DFT results

1. TaAg3 (Pm-3m): EAM (force field) unit cell volume (4 atoms) 68.38 Å³, volume per atom 17.10 Å³
2. La4CoBi2 (P21/m): BEEF-vdW unit cell volume (14 atoms) 454.8 Å³
3. Sr2GaNbO6 (Fm-3m, No. 225): r²SCAN unit cell volume 491.6 Å³, number of atoms in the cell 40
4. SiO2 (silicon dioxide) (Ibam, No. 72): r²SCAN unit cell volume 465.8 Å³, number of atoms in the cell 36, volume per atom 12.94 Å³
5. LiNbO3-type MgTiO3 (R3c): r²SCAN unit cell volume (hexagonal axes, Z = 6) 305.4 Å³
6. Ga3AlN4 (P3m1): PBE unit cell volume 94.36 Å³, number of formula units Z 1, volume per atom 11.80 Å³
7. body-centered cubic titanium: PET-OMat-S (machine-learned potential) unit cell volume 34.48 Å³, number of atoms in the cell 2, volume per atom 17.24 Å³
8. NaPF6 (sodium hexafluorophosphate) (Fm-3m, No. 225): rev-vdW-DF2 unit cell volume 483.6 Å³, number of formula units Z 4